First-principles data

With r²SCAN with the coupling to phonons, we obtain for Tm3Os in Pnma a γ (r2SCAN) of 8.34 mJ/(mol K²).